Simulation summary

Ni₃FeLa₂As₄ (P4̄m2, no. 115) by r2SCAN → elastic constant (C11) 183 GPa, elastic constant (C12) 78.4 GPa, elastic constant (C13) 82.2 GPa, elastic constant (C33) 181 GPa, elastic constant (C44) 74.0 GPa, elastic constant (C66) 44.6 GPa
TlNa₃Cs₂O₄ (P2₁/c, no. 14) by r2SCAN → elastic constant (C46) 3.6 GPa
ZnAuY₃ (Cmcm, no. 63) by r2SCAN → elastic constant (C44) 39.3 GPa, elastic constant (C55) 30.7 GPa, elastic constant (C66) 39.2 GPa
ZnMg₂Sr (Cmcm, no. 63) by r2SCAN → elastic constant (C44) 13.9 GPa, elastic constant (C55) 36.7 GPa, elastic constant (C66) 27.4 GPa